First-principles data

r²SCAN shifted to the HSE06 gap run on BeCu₂S₄Si (I-42m, tetragonal) finished: refractive index at long wavelengths = 2.49, electronic permittivity = 6.18, refractive index at 589 nm = 2.61, birefringence at long wavelengths = 0.114, birefringence at 589 nm = 0.138, Abbe number = 15